First-principles data

| formula | space group | system | theory | remark | result | expt. |
|---|---|---|---|---|---|---|
| AgAlCaZn2 | Imm2 | - | vdW-DF3-opt2 | - | DOS within ~0.2 eV of E_F 0.502 states/eV per atom | - |
| Pd2Si | Pnma | - | HSE06 hybrid DFT | - | theoretical VBM–CBM gap 0.0 eV | Pd2Si (P-62m): band gap 0 eV (a metal, no gap) |
| KCN4HO5 | Cc | - | r2SCAN meta-GGA | - | effective hole mass parallel to b 5.4 m_e; m_h* (14° from a*) 11 m_e; m_h* (14° from c) 45 m_e | - |
| GaAl2Te3 | C2/m | at 300 K | r2SCAN+rVV10 | - | median v_g of heat-carrying phonons along the direction of lowest κ 0.67 km/s; median phonon scattering time for heat-carrying modes in the direction of poorest heat conduction 41 ps | - |
| Rb12NpO7 | R-3 | - | r2SCAN+rVV10 | - | volume per atom 40 A^3/atom | - |
| Cr2GeTe3 | P21/m | - | r2SCAN+rVV10 | the magnetic order is undecided | max. atomic moment 3.61 Bohr magnetons; magnetization 0.53 T; magnitude of the spin polarization at the Fermi level 75 %; energy advantage of parallel spin alignment over the best alternative arrangement 3 meV per magnetic atom | - |
| Cu2Ga2SeS3 | C2 | Ga on Cu's site, in the growth that favours it most | r2SCAN with HSE06 band edges | further charges may be stable | defect formation enthalpy with the Fermi energy at midgap 1.54 eV | - |
| As2MgNi3 | C2/m | - | r2SCAN meta-GGA | - | volume per atom 14 A^3/atom | - |
| SmMgGa | P-62m | - | r2SCAN meta-GGA | - | incompressibility 62 GPa | - |
| NdFe10Si2 | Immm | - | r2SCAN meta-GGA | - | incompressibility 133 GPa | - |
| ZnGeP2 | P-4m2 | at 600 K | r2SCAN meta-GGA | - | κ_L ∥ a (within one 100 nm grain) 11 W/(m·K); intragrain lattice thermal conductivity along b for a grain size of 100 nm 11 W/(m·K); grain-interior phonon thermal conductivity parallel to c at 100 nm grain size 8.2 W/(m·K) | - |
| Co3Ni2Ir3 | C2/m | - | r2SCAN meta-GGA | - | elastic modulus c11 428 GPa; elastic modulus c12 125 GPa; elastic modulus c13 110 GPa; elastic modulus c22 402 GPa; elastic modulus c23 140 GPa; elastic modulus c33 406 GPa | - |
| RbCdHfF7 | Cmcm | - | r2SCAN meta-GGA | - | mean Bader effective charge Q_B of Rb 0.93 e; mean Bader effective charge Q_B of Cd 1.55 e; mean Bader effective charge Q_B of Hf 2.92 e; mean Bader effective charge Q_B of F -0.77 e | - |
| Mg3Pd3AgZn2 | P-62m | - | r2SCAN meta-GGA | - | unsigned quadrupole coupling constant (QCC) of Zn 5.64 MHz; highest pure quadrupole resonance frequency of zinc 1.69 MHz | - |
| Mg4SeTe3 | R3m | - | r2SCAN+rVV10 | - | electric field gradient V_zz at Se -5.29 ×10²¹ V/m²; selenium electric field gradient (EFG) asymmetry parameter 0.00 | - |
| Cu2F8SnTl | P-1 | - | HSE06 hybrid DFT | - | max abs(m) in Cu atomic spheres 0.43 Bohr magnetons | - |
| Au2GaSr | R-3m | - | r2SCAN meta-GGA | - | optical dielectric constant (real part, 633 nm) -7.6; ε″(633 nm) 7.5 | - |
| Ba2BrI3 | P-3m1 | - | r2SCAN-L | doubtful: the result may have an error that comes from the set-up or the analysis | effective mass of electrons 0.49 m_e | - |
| MoP2 | Cmc21 | - | r2SCAN+rVV10 | - | magnetic moment per atom 0.0 μB per atom | - |
| FrNaS | Cmcm | - | HSE06 hybrid DFT | - | effective mass of electrons 0.27 m_e | - |
| Zr5SiSb3 | P63/mcm | - | r2SCAN meta-GGA | - | incompressibility 122 GPa | - |
| PoPBr | P3m1 | - | vdW-DF-cx | - | formation enthalpy -0.3 eV/atom | - |
| CrTa3W4 | P4/mmm | Mo_Cr, on 1 of 4 sublattice sites | r2SCAN meta-GGA | - | cell length a 3.182 Å; cell length c 12.77 Å; ⟨d_NN⟩ (dopant site, 8-fold coordination) 2.710 Å; ΔV_atom/V_atom 0.793 % | - |
| Br6ScSnTl | P312 | - | DFT (PBEsol) | - | Debye temperature (elastic) 106.4 K | - |